Computed values

| Formula | Symmetry | Case | Functional | Result |
|---|---|---|---|---|
| NaFeP | P4/nmm, no. 129 | no spin | r2SCAN | density 3.85 g/cm³; cohesive energy 3.43 eV/atom; states at Fermi level 0.34 per eV per atom |
| ordered Cs0.5Rb0.5AuCl3 | I-4m2, no. 119 | - | r2SCAN+rVV10 | density 4.80 g/cm³; energy above competing phases 1 meV/atom; cohesive energy 3.00 eV/atom |
| BiInIr2S6 | R3, no. 146 | no spin | r2SCAN | density 7.25 g/cm³; cohesive energy 4.14 eV/atom |
| Cs3Au3SbAs | R-3m, no. 166 | - | r2SCAN+rVV10 | density 7.18 g/cm³; energy above competing phases 0 meV/atom; cohesive energy 3.03 eV/atom |
| Cs2AgGaC6 | Amm2, no. 38 | - | r2SCAN | density 3.76 g/cm³; energy above competing phases 489 meV/atom; cohesive energy 4.88 eV/atom |
| K5Na3S4 | P-43m | - | PBEsol | density 1.844 g/cm³; mean distance to the nearest neighbour 3.039 Å; lattice constant a 7.071 Å; mean distance from Na to its 4 nearest neighbours 3.039 Å; mean distance from K to its 4 nearest neighbours 3.076 Å |
| CoRh | Pm-3m, no. 221 | - | r2SCAN | density 10.38 g/cm³; cohesive energy 5.09 eV/atom; states at Fermi level 0.62 per eV per atom |
| SbSCl | Pna21, no. 33 | - | r2SCAN+D4 | density 4.07 g/cm³; energy above competing phases -8 meV/atom |
| Sr4Al6O11Te | Cm | - | r2SCAN | density 3.34 g/cm³; energy above competing phases 37 meV/atom; cohesive energy 5.91 eV/atom |
| SbI3Cl8 | P-1, no. 2 | - | r2SCAN+D4 | density 3.39 g/cm³; energy above competing phases -14 meV/atom |
| K2CuCd2O2(CO3)2 | Cmce, no. 64 | - | r2SCAN | density 4.71 g/cm³; energy above competing phases 51 meV/atom; cohesive energy 4.53 eV/atom |
| GaCr3S6 | Imm2, no. 44 | - | r2SCAN | density 3.74 g/cm³; energy above competing phases -8 meV/atom; cohesive energy 4.11 eV/atom |